{"formula": "YbCuAl2", "sg": "R-3m", "xc": "r²SCAN", "elastic stiffness constant C11 [GPa]": 154, "elastic stiffness constant C12 [GPa]": 44.2, "elastic stiffness constant C13 [GPa]": 47.7, "elastic stiffness constant C33 [GPa]": 172, "elastic stiffness constant C44 [GPa]": 59.4, "elastic stiffness constant C14 [GPa]": -3.7}
{"formula": "HfIr3 deposited on indium phosphide (001)", "xc": "r²SCAN", "specific interface energy γ_i [J m⁻²]": 0.24}